{"formula": "rhombohedral Pb3Nb2O8", "sg": "R-3m", "xc": "DFT (r2SCAN)", "cell volume (hexagonal axes, Z = 3) [Å³]": 631.5}
{"formula": "rhombohedral NdOF", "sg": "R-3m", "xc": "r²SCAN+rVV10", "cell volume (hexagonal axes, 18 atoms) [Å³]": 266.4, "volume per atom [Å³]": 14.80}
{"formula": "cubic RbMgF3", "xc": "vdW-DF", "cell volume (5 atoms) [Å³]": 73.92, "volume per atom [Å³]": 14.78}
{"formula": "As4O4Cl12", "sg": "I-4", "xc": "r²SCAN+D4", "cell volume [Å³]": 919.2, "number of formula units Z": 2, "volume per atom [Å³]": 22.98}
{"formula": "VW2C3", "sg": "R-3m", "xc": "DFT (r2SCAN)", "cell volume (hexagonal axes, 54 atoms) [Å³]": 534.1, "volume per atom [Å³]": 9.890}
{"formula": "triclinic IrWSe5", "sg": "P-1", "xc": "r²SCAN+rVV10", "cell volume [Å³]": 1172, "number of atoms in the cell": 56}
{"formula": "trigonal Sr9H14O2", "sg": "P-3", "xc": "DFT (r2SCAN)", "cell volume (25 atoms) [Å³]": 460.2, "volume per atom [Å³]": 18.41}
{"formula": "Pd5AgSe", "sg": "P4/mmm", "xc": "DFT (PBEsol)", "cell volume [Å³]": 110.1, "number of atoms in the cell": 7}
{"formula": "In3GaSbAs3", "sg": "R3m", "xc": "MS1", "cell volume (hexagonal axes) [Å³]": 691.9, "number of formula units Z": 3, "volume per atom [Å³]": 28.83}
{"formula": "Co3O4", "sg": "Fd-3m", "xc": "DFT (r2SCAN)", "cell volume (56 atoms) [Å³]": 520.8, "volume per atom [Å³]": 9.300}
{"formula": "β-MoGe2", "sg": "I4/mmm", "xc": "DFT (PBEsol)", "cell volume [Å³]": 89.13, "number of atoms in the cell": 6, "volume per atom [Å³]": 14.86}
{"formula": "MoNiIr", "sg": "P21/m", "xc": "DFT (r2SCAN)", "cell volume (6 atoms) [Å³]": 80.34, "volume per atom [Å³]": 13.39}
{"formula": "triclinic Na3Fe5O9", "sg": "P-1", "xc": "r²SCAN+U", "cell volume (Z = 2) [Å³]": 369.2}
{"formula": "hexagonal Ta4VN5", "sg": "P-6m2", "xc": "DFT (r2SCAN)", "cell volume (Z = 1) [Å³]": 103.7}
{"formula": "monoclinic IrV2O5", "sg": "C2/c", "xc": "r²SCAN+U", "cell volume [Å³]": 327.0, "number of formula units Z": 4}
{"formula": "tetragonal Y2PdMn3Ga4", "sg": "P-4m2", "xc": "r²SCAN+rVV10", "cell volume [Å³]": 183.8, "number of atoms in the cell": 10}
{"formula": "monoclinic Li3CrTi4N8", "sg": "C2/m", "xc": "DFT (PBEsol)", "cell volume [Å³]": 567.0, "number of formula units Z": 4, "volume per atom [Å³]": 8.860}
{"formula": "cubic PdAuAl2", "sg": "Fm-3m", "xc": "PET-MAD-S 1.6 (machine-learned potential)", "cell volume [Å³]": 240.7, "number of formula units Z": 4}
{"formula": "monoclinic AlCl3", "sg": "C2/m", "xc": "revPBE+D3(BJ)", "cell volume (Z = 4) [Å³]": 343.3, "volume per atom [Å³]": 21.45}
{"formula": "tetragonal PtSe", "sg": "P42/m", "xc": "DFT (PBEsol)", "cell volume [Å³]": 311.3, "number of atoms in the cell": 16}
{"formula": "LuNiBC", "sg": "P4/nmm", "xc": "DFT (r2SCAN)", "cell volume (8 atoms) [Å³]": 90.80, "volume per atom [Å³]": 11.35}
{"formula": "HfNb2CN2", "sg": "P-3m1", "xc": "DFT (r2SCAN)", "cell volume [Å³]": 67.65, "number of atoms in the cell": 6}
{"formula": "tetragonal MgIn2SiN4", "sg": "I-42m", "xc": "DFT (r2SCAN)", "cell volume [Å³]": 207.1, "number of formula units Z": 2, "volume per atom [Å³]": 12.95}
{"formula": "CaC2-I", "sg": "I4/mmm", "xc": "PW91", "cell volume (Z = 2) [Å³]": 96.56}
{"formula": "rhombohedral SrCa2Cu2Si2", "sg": "R-3m", "xc": "DFT (r2SCAN)", "cell volume (hexagonal axes, 21 atoms) [Å³]": 487.0}
{"formula": "tetragonal PrFeGe3", "sg": "I4mm", "xc": "DFT (r2SCAN)", "cell volume [Å³]": 188.8, "number of atoms in the cell": 10}
{"formula": "rhombohedral Bi2SSe2", "sg": "R3m", "xc": "SevenNet-l3i5+D3(BJ) (machine-learned potential)", "cell volume (hexagonal axes, 15 atoms) [Å³]": 406.8}
{"formula": "hexagonal LiBa2AgP2", "sg": "P-6m2", "xc": "SOGGA11", "cell volume [Å³]": 159.1, "number of atoms in the cell": 6}
{"formula": "monoclinic Th5Fe19P12", "sg": "C2/m", "xc": "DFT (r2SCAN)", "cell volume [Å³]": 1034, "number of atoms in the cell": 72}
{"formula": "NiRuZnAl", "sg": "F-43m", "xc": "DFT (r2SCAN)", "cell volume (16 atoms) [Å³]": 200.0}
{"formula": "orthorhombic Zn3Se2S", "sg": "Imm2", "xc": "Stillinger-Weber (force field)", "cell volume (Z = 2) [Å³]": 262.6}
{"formula": "tetragonal CuBe2GaSe4", "sg": "I-4", "xc": "r²SCAN+rVV10", "cell volume [Å³]": 305.8, "number of formula units Z": 2}